compound  space group  case  functional  acceptor PL peak energy [eV]  defect formation energy at mid-gap under the most favorable growth conditions [eV]
BaGeSi3O9  P-6c2  nitrogen substituting for oxygen (N_O)  the study of a defect (r2SCAN, against HSE06's band edges)  2.24  2.55